NbV2W7 (space group P2/m) / DFT (r2SCAN) / volume per atom 15.6 A^3/atom